First-principles data

At the DFT (r2SCAN) level, Y<sub>3</sub>Pt<sub>2</sub>AuIn<sub>3</sub> (P-62m, No. 189) shows a cell volume per atom of 22.0 Å³/atom.